When tetragonal Ba4P2S (space group I-42d, No. 122) (light: lamp, lifetime: 1, gap: HSE06, bands: semilocal) is calculated with AMSET (on r²SCAN's bands), the electron mobility μ_n in the solar cell is 21.1 cm² V⁻¹ s⁻¹ and the μ_p in the cell is 9.0 cm² V⁻¹ s⁻¹.